Computed values

Crystal; Symmetry; Theory; Remark; Result
rhombohedral BiI3; No. 148; PET-OMat-S+D3(BJ) (machine-learned potential); -; cell volume V (hexagonal axes, 24 atoms) 1011 Å³
hexagonal B6HfSc2; No. 191; r2SCAN meta-GGA; -; "cell volume V 89.91 Å³; number of formula units Z 1"
orthorhombic O4ScTa; No. 36; GGA-PBEsol; -; "cell volume V 302.8 Å³; number of formula units Z 4"
double perovskite Ba2O6TaY; No. 225; PET-OMAD-S+D3(BJ) (machine-learned potential); -; cell volume V (40 atoms) 585.6 Å³
monoclinic AgAuMo16; No. 12; PET-MAD-S 1.6 (machine-learned potential); -; "cell volume V 578.1 Å³; number of atoms in the cell 36; volume per atom 16.06 Å³"
monoclinic BaSTe; No. 11; r2SCAN+D3(BJ); -; "cell volume V 199.1 Å³; number of formula units Z 2"
trigonal Bi2Ga2InP; No. 156; PET-MAD-S 1.6 (machine-learned potential); -; cell volume V (6 atoms) 179.6 Å³
MgZnHg2STe3; Pm; GGA-PBEsol; -; "cell volume V 239.2 Å³; number of formula units Z 1"
monoclinic AlGaS3; No. 8; GGA-PBEsol; -; "cell volume V 377.9 Å³; number of atoms in the cell 20"
Hf4TiMo; Amm2; PET-MAD-S 1.6 (machine-learned potential); -; cell volume V (Z = 2) 244.3 Å³
cubic Mg2PtRu3Ta2; No. 224; GGA-PBE; -; "cell volume V 248.8 Å³; number of atoms in the cell 16"
Al5Si; Cmmm; GGA-PBEsol; -; "cell volume V (12 atoms) 189.3 Å³; volume per atom 15.78 Å³"
WMn2; Fd-3m; GGA-PBE; -; cell volume V (Z = 8) 297.8 Å³
rhombohedral H3KO4Ti; No. 167; HSE06 hybrid DFT; -; cell volume V (hexagonal axes, Z = 12) 1482 Å³
orthorhombic Cd3S2Se2Sn; No. 25; GGA-PBEsol; -; "cell volume V 175.3 Å³; number of atoms in the cell 8"
monoclinic Ga2MgRu; No. 14; r2SCAN meta-GGA; -; cell volume V (16 atoms) 262.9 Å³
orthorhombic O9Ru2SnSr3; No. 65; GGA-PBE; -; "cell volume V 389.8 Å³; number of formula units Z 2; volume per atom 12.99 Å³"
monoclinic Cl6CsTa; No. 12; vdW-DF-C09; doubtful: it relaxed to a cell whose proportions differ from the given one's by over 8%; "cell volume V 453.9 Å³; number of formula units Z 2"
chalcopyrite As2BeSi; -; PET-OMAD-S (machine-learned potential); -; cell volume V (16 atoms) 300.8 Å³
MnPdF6; R-3; r2SCAN meta-GGA; -; "cell volume V (hexagonal axes) 291.8 Å³; number of atoms in the cell 24"
rhombohedral K4O8ScY3; No. 166; r2SCAN meta-GGA; -; "cell volume V (hexagonal axes) 740.6 Å³; number of formula units Z 3"
tetragonal AlNi6Zr; No. 123; HSE06 hybrid DFT; -; "cell volume V (8 atoms) 94.54 Å³; volume per atom 11.82 Å³"
tetragonal Ca4Se5Y; No. 87; GGA-PBEsol; -; cell volume V (Z = 2) 490.9 Å³
GdCo3B2; P6/mmm; GGA-PBEsol; -; "cell volume V 63.52 Å³; number of formula units Z 1"
hexagonal CSeTiZr; No. 187; LAK; -; "cell volume V 123.2 Å³; number of formula units Z 2"
monoclinic Be2GaLiSe4; No. 7; r2SCAN+rVV10; -; "cell volume V 314.2 Å³; number of atoms in the cell 16"
Ga2Al4Sb5As; Cm; r2SCAN meta-GGA; -; cell volume V (Z = 2) 677.2 Å³
tetragonal BLi2S4Sc; No. 82; HSE06 hybrid DFT; -; "cell volume V 303.2 Å³; number of formula units Z 2"
rhombohedral Ca2GaNi; No. 160; r2SCAN+rVV10; -; cell volume V (hexagonal axes, Z = 3) 322.1 Å³
BN; Fmm2; rev-vdW-DF2; -; "cell volume V 71.58 Å³; number of formula units Z 4"
SnSb2; P6/mmm; r2SCAN+rVV10; -; "cell volume V 83.79 Å³; number of formula units Z 1; volume per atom 27.93 Å³"
trigonal Al6CoCu2Ni; No. 156; EAM (force field); -; "cell volume V (Z = 1) 158.0 Å³; volume per atom 15.80 Å³"